Q: What does r2SCAN give for the (110) surface of SrPtSi3 in I4mm?
A: The E_vac − EF is 3.87 eV.

Q: What does PBEsol give for a (100)-oriented surface of Ba3Pd2Ga2 in #71 (slab thickness = 10.9 Å)?
A: The E_vac − EF is 2.72 eV.

Q: What does HSE06 give for a (110)-oriented surface of Ti4CoPd in #123 (slab thickness = 8.5 Å) (remark: doubtful)?
A: The E_vac − EF is 3.84 eV.

Task: estimate the r2SCAN result for a (02-21)-oriented surface of Fe8Co3Ni in #164.
Answer: E_vac − EF 4.86 eV

Task: estimate the r2SCAN result for a (101)-oriented surface of CaGa4 in #139 (terminated by half a plane of Ca over Ga).
Answer: E_vac − EF 3.28 eV

Task: estimate the r2SCAN result for the (001) surface of Nb4CrC4 in I4/m.
Answer: E_vac − EF 3.86 eV

Q: What does r2SCAN give for the (0001) surface of VFe3Al2 in P-3m1?
A: The E_vac − EF is 4.13 eV.

Q: What does r2SCAN give for a (001)-oriented surface of Co9Si4B2 in #121 (terminated by CoB (out of CoB2) over 2 Si)?
A: The E_vac − EF is 4.90 eV.

Q: What does r2SCAN give for the (0001) surface of CoNb3S6 in P6322 (ending in Co over 3 S)?
A: The E_vac − EF is 3.58 eV.

Task: estimate the r2SCAN+rVV10 result for a (10-11)-oriented surface of InSb2Se3S3 in #162.
Answer: E_vac − EF 5.19 eV

Q: What does r2SCAN give for the (100) surface of TaFeGe in F-43m?
A: The E_vac − EF is 3.51 eV.

Task: estimate the BEEF-vdW result for a film, in (311) orientation, of IrSn2 (thickness of about 8 Å, with substitution of the outermost Sn by Ge).
Answer: E_vac − EF 4.77 eV

Q: What does r2SCAN give for a (211)-oriented surface of Ti2FePd in #225?
A: The E_vac − EF is 3.77 eV.

Task: estimate the r2SCAN result for a (10-12)-oriented surface of LaYPd2As2 in #164 (terminated by As over Pd).
Answer: E_vac − EF 3.27 eV

Q: What does r2SCAN give for a (10-10)-oriented surface of ThCoSn in #189 (terminated by Sn over Co)?
A: The E_vac − EF is 4.42 eV.

Q: What does r2SCAN give for a (001)-oriented surface of Ti2Co2Ir2GaAl in #115 (terminated by TiGa over CoIr)?
A: The E_vac − EF is 3.85 eV.

Q: What does r2SCAN give for a (211)-oriented surface of Mg5In2Ga in #140?
A: The E_vac − EF is 3.73 eV.

Q: What does r2SCAN give for a (11-21)-oriented surface of PrPdSn in #189 (terminated by PdSn over Pr)?
A: The E_vac − EF is 3.99 eV.

Q: What does r2SCAN give for a (10-10)-oriented surface of MoSn2 in #180 (terminated by Sn over 2 Sn)?
A: The E_vac − EF is 4.40 eV.

Q: What does r2SCAN give for a (010)-oriented surface of Tb2Mo3Si4 in #14 (terminated by TbMo over Si)?
A: The E_vac − EF is 3.26 eV.

Task: estimate the r2SCAN+rVV10 result for a (010)-oriented surface of CaYCu in #63.
Answer: E_vac − EF 2.73 eV

Q: What does r2SCAN give for the (111) surface of TiMnH in Pmma?
A: The E_vac − EF is 4.13 eV.

Q: What does r2SCAN give for a (10-1)-oriented surface of Fe5O7 in #12 (terminated by FeO over FeO and O)?
A: The E_vac − EF is 5.25 eV.

Task: estimate the rev-vdW-DF2 result for the (0001) surface of 1T-TiSe2 in P-3m1.
Answer: E_vac − EF 5.57 eV